- Tl2FeSnF6 (space group Pmmn): r2SCAN+U unit-cell volume (Z = 2) 361.4 Å³
- thenardite-type cadmium orthosilicate: DFT-PBE cell volume (Z = 8) 730.2 Å³, volume per atom 13.04 Å³
- tetragonal scandium hafnium silicide (ScHf$_2$Si$_2$) (space group P4/mbm, tetragonal): MACE-MPA-0 (machine-learned potential) volume of the unit cell 181.5 Å³, number of atoms in the cell 10
- orthorhombic InVO$_4$ (indium vanadate) (space group Cmcm, orthorhombic): DFT (LDA) cell volume V (24 atoms) 311.5 Å³
- monoclinic scandium yttrium lutetium oxide (Sc$_2$YLuO$_6$) (space group Pm, monoclinic): DFT-PBE (remark: doubtful) conventional cell volume (Z = 1) 135.2 Å³
- orthorhombic Cu$_5$Si (pentacopper silicide) (space group Cmmm, orthorhombic): r2SCAN+D3(BJ)-ATM conventional cell volume (12 atoms) 137.0 Å³
- orthorhombic cobalt nickel boride (CoNiB) (space group Aem2, orthorhombic): DFT-PBEsol unit-cell volume (24 atoms) 201.4 Å³
- monoclinic C$_2$CaN$_2$Se$_2$ (space group C2/c, monoclinic): PBEsol+D3(BJ) unit cell volume 484.1 Å³, number of formula units Z 4
- TlNiGaF6 (space group P312): DFT-HSE06 unit cell volume 148.2 Å³, number of atoms in the cell 9, volume per atom 16.46 Å³
- Mn3H2F8 (space group C2/m): r2SCAN+U cell volume V (26 atoms) 310.2 Å³
- NaTiS2 (space group R-3m): DFT-PBEsol unit cell volume (hexagonal axes) 209.8 Å³, number of formula units Z 3
- hexagonal Ba$_2$BiLi$_2$Sb (space group P$\bar{6}$m2, hexagonal): DFT (LDA) unit cell volume (Z = 1) 182.7 Å³
- tetragonal intermetallic YZnNiSn$_2$ (space group I$\bar{4}$m2, tetragonal): SevenNet-0 (machine-learned potential) cell volume (10 atoms) 209.1 Å³, volume per atom 20.91 Å³
- orthorhombic B$_6$NP$_5$ (space group Pmm2, orthorhombic): DFT-PBEsol cell volume (12 atoms) 126.6 Å³
- monoclinic intermetallic Ru$_7$Pb$_3$ (space group C2/m, monoclinic): HSE12s conventional cell volume (Z = 2) 317.4 Å³
- wurtzite zinc telluride: DFT-PBEsol unit cell volume 111.7 Å³, number of formula units Z 2
- cubic B$_4$P$_3$Sb (space group P$\bar{4}$3m, cubic): DFT-PBE conventional cell volume (8 atoms) 105.9 Å³
- SmRh (space group Pm-3m): DFT-r2SCAN cell volume V 42.14 Å³, number of atoms in the cell 2, volume per atom 21.07 Å³
- B19 IrW: DFT-r2SCAN unit cell volume 59.48 Å³, number of formula units Z 2
- tetragonal Cl$_2$Cs$_3$N$_6$Rb (space group P4, tetragonal): DFT-PBEsol volume of the conventional unit cell 294.3 Å³, number of atoms in the cell 12, volume per atom 24.53 Å³
- monoclinic BrN$_3$Pb (space group P2$_1$/m, monoclinic): DFT-PBEsol cell volume V (10 atoms) 177.5 Å³
- rhombohedral copper vanadium tantalum oxide (Cu$_2$V$_3$TaO$_8$) (space group R$\bar{3}$m, rhombohedral): PBE+U cell volume V (hexagonal axes) 487.2 Å³, number of formula units Z 3
- stannite copper cadmium tin sulfide: MACE-MPA-0 (machine-learned potential) unit cell volume 348.3 Å³, number of atoms in the cell 16, volume per atom 21.77 Å³
- trigonal CdCl$_6$SbTl (space group P312, trigonal): DFT-r2SCAN volume of the conventional unit cell (Z = 1) 284.0 Å³, volume per atom 31.55 Å³
- trigonal HfLaO$_6$Sb (space group P312, trigonal): DFT-HSE06 conventional cell volume (Z = 1) 129.5 Å³, volume per atom 14.39 Å³
- GeSi3 (space group Fmm2): optB88-vdW unit cell volume 366.7 Å³, number of formula units Z 4
- hexagonal AgLa$_3$S$_7$Si (space group P6$_3$, hexagonal): r2SCAN+rVV10 cell volume V (Z = 2) 547.0 Å³
- triclinic Lu$_2$OsReRu$_8$Sn$_5$Ta$_3$ (space group P1, triclinic): DFT-r2SCAN cell volume V (Z = 1) 328.6 Å³, volume per atom 16.43 Å³
- tetragonal CeFO$_2$Rb (space group P4/mmm, tetragonal): r2SCAN+rVV10 unit-cell volume 89.05 Å³, number of formula units Z 1
- orthorhombic intermetallic Ti$_5$Ir (space group Cmmm, orthorhombic): DFT-HSE06 unit cell volume (12 atoms) 190.6 Å³
- monoclinic Al$_4$La$_4$SSe (space group C2/m, monoclinic): DFT-HSE06 unit-cell volume (20 atoms) 520.9 Å³
- orthorhombic intermetallic V$_3$W$_3$Mo$_2$ (space group Immm, orthorhombic): PET-OMat-S (machine-learned potential) unit-cell volume 239.3 Å³, number of formula units Z 2